Calculated properties

| Crystal | Space group | Functional | Main Raman peak position [cm^-1] | Percentage contribution of the strongest mode to the total integrated Raman intensity | Absolute Raman scattering efficiency of the strongest line [×10⁻⁹ per cm per sr] | Summed Raman efficiency ΣS_i (all peaks) [×10⁻⁹ per cm per sr] | ⟨ε∞⟩ | expt. |
|---|---|---|---|---|---|---|---|---|
| Ba2ZnAsN | P21/m | r2SCAN+rVV10 and r2SCAN | 553 | 24 | 1200 | 5100 | 8.24 | - |
| ZnS | P3m1 | r2SCAN meta-GGA | 272 | 20 | 7.8 | 39 | 5.41 | ZnS (zincblende, F-43m): electronic permittivity = 5 |
| gittinsite (CaZrSi2O7) | - | r2SCAN meta-GGA | 545 | 13 | 17 | 130 | 3.17 | - |
| ordered MgTe0.5S0.5 | I-42d | r2SCAN+rVV10 and r2SCAN | 278 | 67 | 240 | 360 | 4.52 | - |
| LaY3V4O16 | C222 | r2SCAN meta-GGA | 379 | 24 | 250 | 1100 | 3.96 | - |
| Ba2TeO5 | C2 | r2SCAN meta-GGA | 695 | 20 | 86 | 420 | 2.98 | - |
| BaAgSeF | P4/nmm | r2SCAN meta-GGA | 68 | 35 | 470 | 1400 | 5.08 | - |
| Sr2MgBiSb | Cmc21 | r2SCAN+rVV10 and r2SCAN | 71 | 22 | 1200 | 5400 | 9.20 | - |
| Y2Se2S | Cmcm | r2SCAN meta-GGA | 180 | 33 | 440 | 1300 | 7.33 | - |
| ordered CdTe0.5S0.5 | P-4m2 | r2SCAN+rVV10 and r2SCAN | 136 | 82 | 1100 | 1300 | 6.67 | - |
| CdZn4Te4S | Imm2 | r2SCAN+rVV10 and r2SCAN | 149 | 17 | 130 | 810 | 7.39 | - |
| TlSmP2Se6 | P21 | r2SCAN+rVV10 and r2SCAN | 222 | 35 | 5900 | 17000 | 7.46 | - |
| Li4(BH4)(NH2)3 | I213 | r2SCAN meta-GGA | 3416 | 25 | 130 | 520 | 2.54 | - |
| La2Si2O7 | P1 | r2SCAN meta-GGA | 352 | 8 | 16 | 220 | 3.42 | - |
| Ti2Ru3Sb2 | R3m | r2SCAN meta-GGA | 236 | 24 | 7800 | 32000 | 24.50 | - |
| chalcopyrite AgAlS2 | I-42d | r2SCAN meta-GGA | 293 | 48 | 480 | 1000 | 5.26 | - |
| BiBO3 | P21/c | r2SCAN meta-GGA | 88 | 21 | 360 | 1700 | 4.20 | - |